Simulation summary

Sc5Sb4Te [I4/m] by r2SCAN+rVV10 → vibrational free energy (50 K) 28 meV/atom, vibrational free energy (100 K) 23 meV/atom, vibrational free energy (200 K) 3 meV/atom, vibrational free energy (298 K) -29 meV/atom, vibrational free energy (600 K) -170 meV/atom, vibrational free energy (1000 K) -416 meV/atom